DFT results

GeSiC in P3m1 by MACE-MPA-0 (machine-learned potential) -> cell volume V (Z = 2) 84.13 Å³
Pb2SSe in R-3m by r2SCAN -> volume of the conventional unit cell (hexagonal axes) 336.3 Å³, number of formula units Z 3
MgHg4Se5 in I-4 by r²SCAN+rVV10 -> cell volume 567.2 Å³, number of formula units Z 2
TiTaRe2 in Fm-3m by r2SCAN -> unit cell volume (Z = 4) 249.6 Å³
AgCu2Sb in P-6m2 by r2SCAN -> unit-cell volume (4 atoms) 71.31 Å³
Ca2PuBr6 in R-3 by r²SCAN+rVV10 -> volume of the unit cell (hexagonal axes) 953.6 Å³, number of atoms in the cell 27, volume per atom 35.32 Å³
PaNi5 in F-43m by r2SCAN -> unit-cell volume 310.3 Å³, number of atoms in the cell 24, volume per atom 12.93 Å³
CuFeIrS4 in Imma by r2SCAN -> conventional cell volume 461.4 Å³, number of atoms in the cell 28, volume per atom 16.48 Å³